Simulation summary

When InZn$_{5}$Pd$_{6}$ [Cmmm, no. 65] is calculated with r2SCAN, the field gradient Vzz (In) is -6.72 ×10²¹ V/m², the field gradient's asymmetry (In) is 0.16, the quadrupole coupling size (In) is 125 MHz and the highest NQR line (In) is 20.9 MHz.